Calculated properties

Within r2SCAN+rVV10, CuCrO2(11-20) grown on MoSe2(0001) is found to have a work of separation of 0.562 J/m², a shortest distance across of 2.81 Å and an interface dipole of -0.0402 eV.

Within r²SCAN, CaYCuZn [F-43m] is found to have a lowest optical phonon at the zone centre (negative if imaginary) of 75.48 cm⁻¹, an electron-phonon coupling constant λ of 0.419 and an electrons' mean free path at 300 K of 5.671 nm.

Within r²SCAN, CaRh2B2 [Fddd] is found to have a resistivity at 300 K (a) of 33 μΩ cm, a resistivity at 300 K (b) of 32 μΩ cm and a resistivity at 300 K (c) of 65 μΩ cm.

SrCaMn2O6 [Cmmm] was studied in r2SCAN+U shifted to the HSE06 gap, where its refractive index at 589 nm (along a) equals 2.93, its refractive index at 589 nm (along b) equals 3.09 and its refractive index at 589 nm (along c) equals 2.94.

Within r²SCAN, LaZrIr [P4/nmm] is found to have a colour CIELAB (L*) of 73, a colour CIELAB (a*) of 6, a colour CIELAB (b*) of 0.00 and a colour CIELAB (C*) of 6.

Within r²SCAN, La2Pt4GaP3 [P-4m2] is found to have a calculated band gap with spin-orbit coupling of 0.00 eV.

In6WO12 [R-3] (-1.5% isotropic strain within the (0001) plane) was studied in PBEsol, where its lowest optical phonon at the zone centre (negative if imaginary) equals 91.72 cm⁻¹, its mean electronic relative permittivity equals 5.419, its long-wavelength refractive index (mean over directions) equals 2.328 and its birefringence (extraordinary less ordinary index) equals -0.075.

CaPtP [Pmc21] was studied in r2SCAN+rVV10, with independent particles, where its film's extinction coefficient k at 365 nm equals 1.94 and its film's refractive index n at 365 nm equals 2.63.